Computed values

Task: estimate the LDA result for CaMnSO₂ (P4/mmm).
Answer: cell volume 63.56 Å³ and number of formula units Z 1

Q: What does r2SCAN give for Zr₈CN₂ (C2/m)?
A: The unit-cell volume is 396.2 Å³ and the number of atoms in the cell is 22.

Q: What does HSE06 give for Sc₃O₄At (P4/mmm)?
A: The cell volume is 125.2 Å³, the number of atoms in the cell is 8 and the volume per atom is 15.65 Å³.

Task: estimate the SCAN result for Li₃Pb (Fm-3m).
Answer: unit cell volume 293.9 Å³ and number of formula units Z 4

Q: What does r2SCAN give for Ta₄Mo (R-3m)?
A: The unit-cell volume (hexagonal axes, 15 atoms) is 262.2 Å³.

Q: What does PBEsol give for In₆AsP₅ (P31m)?
A: The cell volume V (Z = 1) is 309.9 Å³.

Task: estimate the PET-OMAD-S (machine-learned potential) result for MoRh₂Al₃ (P4/mmm).
Answer: unit cell volume 82.05 Å³ and number of formula units Z 1

Q: What does r2SCAN give for YAgSe₂ (Pmm2)?
A: The cell volume is 95.06 Å³, the number of atoms in the cell is 4 and the volume per atom is 23.76 Å³.